Crystal & Space group & Functional & Result \\
\hline
orthorhombic AuNa$_2$ & Cmcm & r²SCAN & net magnetic moment 0.00 μB per formula unit \\
triclinic C$_{14}$H$_{12}$CuN$_6$O$_2$S$_2$ & P-1 & r2SCAN+rVV10 & total magnetic moment 1.00 μB/formula unit \\
Ta4GaC3 & P63/mmc & r²SCAN & net moment 0.00 μB/formula unit \\
rhombohedral CrAuO$_2$ & R-3m & GGA-PBEsol & total magnetic moment per formula unit 0.00 μB \\
monoclinic Ba$_2$AsP$_5$ & Cm & r2SCAN+rVV10 & net magnetic moment per formula unit 0.00 μB \\
Na2InAlSn4 & P21 & r²SCAN & magnetic moment per formula unit 0.00 μB \\
triclinic Al$_2$Zn$_3$MgAgLiO$_8$ & P1 & r²SCAN & total magnetic moment 0.00 μB per formula unit \\
Li5Nb5W3O24 & R3 & r²SCAN & net moment per formula unit 0.00 μB \\